Calculated properties

Within HISS+SOC, hexagonal Ru$_{3}$Nb (P6$_{3}$/mmc, No. 194) is found to have a cell volume V of 113.1 Å³ and a number of formula units Z of 2. tetragonal TaN (I4/mcm, No. 140) was studied in r²SCAN, where its cell volume V (16 atoms) equals 221.8 Å³. Within PBE, cubic AlRbO$_{2}$ (Fd$\bar{3}$m, No. 227) is found to have a cell volume V (Z = 8) of 534.3 Å³. Within r2SCAN+D3(BJ), trigonal PtHf$_{3}$Se$_{8}$ (P$\bar{3}$m1, No. 164) is found to have a cell volume V of 291.7 Å³ and a number of formula units Z of 1. Within PET-OMat-S (machine-learned potential), Ga3Sb2As (P3m1) is found to have a cell volume V (Z = 1) of 167.7 Å³. Within r²SCAN, hexagonal AlTi$_{4}$C$_{3}$ (P6$_{3}$/mmc, No. 194) is found to have a cell volume V (Z = 2) of 192.8 Å³. orthorhombic GaZn$_{2}$Cu$_{3}$ (Pmma, No. 51) was studied in r²SCAN, where its cell volume V (Z = 2) equals 152.3 Å³. tetragonal ZnGeAs$_{2}$ (P$\bar{4}$m2, No. 115) was studied in PET-MAD-S 1.6 (machine-learned potential), where its cell volume V equals 90.48 Å³ and its number of formula units Z equals 1. Within HSE06, orthorhombic Ta$_{2}$Ti$_{2}$O$_{9}$ (Cmmm, No. 65) is found to have a cell volume V (Z = 2) of 328.1 Å³. orthorhombic Ru$_{4}$Nb$_{3}$Ti (Cmmm, No. 65) was studied in SevenNet-l3i5 (machine-learned potential), where its cell volume V (Z = 2) equals 251.2 Å³ and its volume per atom equals 15.70 Å³. Within r²SCAN, Sb2Al3PAs4 (Imm2) is found to have a cell volume V (Z = 2) of 525.3 Å³ and a volume per atom of 26.27 Å³. rhombohedral Ga$_{4}$HgP$_{4}$Se (R3m, No. 160) was studied in r²SCAN, where its cell volume V (hexagonal axes, 30 atoms) equals 650.4 Å³. monoclinic ZrSiC$_{2}$ (Cm, No. 8) was studied in PBEsol, where its cell volume V equals 407.0 Å³ and its number of atoms in the cell equals 32. Ru2CoNiSi8 (P2/m) was studied in PET-OMat-S (machine-learned potential), where its cell volume V (12 atoms) equals 170.2 Å³. TaMo5 (P4/mmm) was studied in PW91, where its cell volume V equals 97.34 Å³, its number of formula units Z equals 1 and its volume per atom equals 16.22 Å³. orthorhombic Ga$_{4}$PtNiY$_{2}$ (Amm2, No. 38) was studied in r²SCAN, where its cell volume V equals 284.2 Å³, its number of atoms in the cell equals 16 and its volume per atom equals 17.76 Å³. MgZn3Te4 (Amm2) was studied in PBEsol, where its cell volume V equals 467.7 Å³ and its number of formula units Z equals 2. calciotantite (Ta$_{4}$CaO$_{11}$) was studied in LDA, where its cell volume V equals 400.3 Å³, its number of atoms in the cell equals 32 and its volume per atom equals 12.51 Å³. Within r2SCAN+D3(BJ)+SOC, orthorhombic MoVN$_{2}$ (Amm2, No. 38) is found to have a cell volume V (16 atoms) of 147.2 Å³. Within r²SCAN, V7S8 (C2/m) is found to have a cell volume V (Z = 2) of 487.2 Å³ and a volume per atom of 16.24 Å³. tetragonal Pt$_{4}$Ce (I4/mmm, No. 139) was studied in r²SCAN, where its cell volume V (Z = 2) equals 184.4 Å³. hexagonal Ta$_{2}$N (P6$_{3}$/mmc, No. 194) was studied in PBEsol, where its cell volume V (6 atoms) equals 79.21 Å³. Within r²SCAN, TiSi2O6 (C222) is found to have a cell volume V of 280.2 Å³, a number of formula units Z of 2 and a volume per atom of 15.57 Å³. Hg2Cd2SeTe3 (Pmmm) was studied in LDA, where its cell volume V equals 204.6 Å³ and its number of atoms in the cell equals 8. Within PBEsol, LaCuMo2O6 (P4/mmm) is found to have a cell volume V (Z = 1) of 121.3 Å³. tetragonal Sn$_{2}$FeZr$_{5}$ (I4/mcm, No. 140) was studied in r2SCAN+rVV10, where its cell volume V equals 678.1 Å³ and its number of atoms in the cell equals 32. trigonal Ga$_{2}$Zn$_{2}$YCa (P$\bar{3}$m1, No. 164) was studied in PBEsol, where its cell volume V equals 121.5 Å³, its number of atoms in the cell equals 6 and its volume per atom equals 20.26 Å³. Within PET-MAD-S 1.6 (machine-learned potential), monoclinic ordered In$_{0.2}$Ga$_{0.4}$Al$_{0.4}$As (Cm, No. 8) is found to have a cell volume V of 477.6 Å³ and a number of atoms in the cell of 20. Within PBEsol, monoclinic AgZnPd$_{10}$ (C2/m, No. 12) is found to have a cell volume V of 350.2 Å³, a number of atoms in the cell of 24 and a volume per atom of 14.59 Å³. Mg2Zn3Te5 (I4/mmm) was studied in PBEsol, where its cell volume V equals 479.2 Å³ and its number of atoms in the cell equals 20. c-Si was studied in SevenNet-0 (machine-learned potential), where its cell volume V (8 atoms) equals 163.1 Å³ and its volume per atom equals 20.38 Å³. rhombohedral MnGe$_{3}$S$_{2}$Te$_{2}$ (R$\bar{3}$m, No. 166) was studied in MACE-MPA-0 (machine-learned potential), where its cell volume V (hexagonal axes) equals 548.8 Å³, its number of formula units Z equals 3 and its volume per atom equals 22.87 Å³.